{"formula": "fluorite-type SnO2", "xc": "LAK", "volume of the conventional unit cell (Z = 4) [Å³]": 131.6}
{"formula": "tetragonal CaMgCoH6", "sg": "P4/nmm", "xc": "r2SCAN", "volume of the conventional unit cell (Z = 2) [Å³]": 148.0}